Calculated properties

Formula  Space group  Case  Method  Remark  Result
Na3MoO4F  Pnma  -  r²SCAN  -  hydrostatic bulk modulus 36.8 GPa
Mg3P2  Ia-3  Al on Mg's site, in the growth that favours it most  r²SCAN with HSE06 band edges  -  ΔE_f(q = +1) with the Fermi energy at the VBM -1.12 eV; ΔE_f(q = 0) with the Fermi energy at the VBM 1.08 eV; ΔE_f(q = -1) with the Fermi energy at the VBM 3.87 eV
trigonal MnFe4Ga  P-3m1  double counting: fixed, bands: r2scan, kelvin: 600  r²SCAN+DMFT at 600 K with a fixed double counting  -  proportion of states on the magnetic ions at the poorer edge of the DMFT band gap, defined as 0 if the gap is absent or set by a broad band 0.00 %; mean persistent Mn moment (DMFT) 2.17 μ_B
cubic Ba2LaRhO6  Fm-3m  -  r²SCAN  -  5p orbital population per Ba atom (occupied states) 5.9; E_F-referenced center of mass of the occupied Ba 5p partial DOS -12.07 eV; 5d orbital population per La atom (occupied states) 1.4; E_F-referenced center of mass of the occupied La 5d partial DOS -3.14 eV; 4f orbital population per La atom (occupied states) 0.3; E_F-referenced center of mass of the occupied La 4f partial DOS -2.27 eV
monoclinic Mn2Cl3F  C2/m  -  r²SCAN+U+rVV10  -  electron effective mass parallel to the layers 1.7 m_e; electron effective mass for density of states calculations 7.0 m_e; effective density of states in the conduction band at room temperature 4.6e+20 cm^-3; splitting between the lowest CB and the next like-spin CB 0.35 eV; m_h 2.5 m_e; hole effective mass parallel to the layers 1.7 m_e
orthorhombic HfPd6Ag  Amm2  -  GGA-PBEsol  doubtful: it relaxed to a cell whose proportions differ from the given one's by over 8%  formation energy -0.47 eV/atom
Ba2V2O7  C2/m  holes  r²SCAN+SOC  -  Seebeck coefficient α for a doping density of 1e+18/cm³ at 900 K 834 μV K⁻¹; Seebeck coefficient α for a doping density of 1e+19/cm³ at 900 K 635 μV K⁻¹; Seebeck coefficient α for a doping density of 1e+20/cm³ at 900 K 437 μV K⁻¹; Seebeck coefficient α for a doping density of 1e+21/cm³ at 900 K 241 μV K⁻¹
hexagonal HfZr5O6  P-62m  -  SevenNet-0 (machine-learned potential)  -  bulk elastic modulus 196 GPa
HfPd5Si  P4/mmm  -  r²SCAN  -  pressure coefficient of the highest-frequency mode 3.9 cm-1/GPa; Gruneisen parameter of the highest phonon mode 2.13; lowest mode Grüneisen parameter γ_i, excluding modes below 50 cm-1 1.8; B 188 GPa
hexagonal SrTa4O11 (10-12) covered by hexagonal ScB2 (0001)  -  -  r²SCAN+rVV10  -  shortest nearest-neighbor distance across the interface 2.08 angstrom
tetragonal FePd5As  P4/mmm  -  r²SCAN  -  largest local spin moment inside an integration sphere 3.66 μ_B
SrCaCu2Ga2  P-3m1  -  r²SCAN  metallic, and in good metals electrons carry most of the heat  K/μ 2.70; v_l 3.89 km/s; transverse elastic wave velocity v_t 1.94 km/s; Debye sound velocity v_D 2.17 km/s; θ_D 231 K; minimum lattice thermal conductivity 0.55 W/(m·K)
orthorhombic ordered Rb0.75Li0.25Pb  Cmcm  -  r²SCAN  -  conduction-band effective mass 0.31 m_e
tetragonal Cs2OsBr2Cl4  I4/mmm  -  r²SCAN+rVV10  -  largest local spin moment inside an integration sphere 1.21 μ_B
orthorhombic RbMnAuTe2  Cmme  -  r²SCAN+rVV10  -  ΔE to next VB (same spin) 0.00 eV
CdRhNpO6  P-31c  -  r²SCAN  -  ⟨q_Bader⟩(Cd) 1.44 e; ⟨q_Bader⟩(Rh) 1.61 e; ⟨q_Bader⟩(Np) 2.77 e; ⟨q_Bader⟩(O) -0.97 e